Simulation summary

compound  space group  case  theory  adsorption energy of OH by r2SCAN [eV]  adsorption energy of Cl by r2SCAN [eV]  adsorption energy of Cl less that of OH by r2SCAN [eV]
Th2Cu3  Cmcm  (010) surface  DFT (r2SCAN)  -2.19  -2.80  -0.601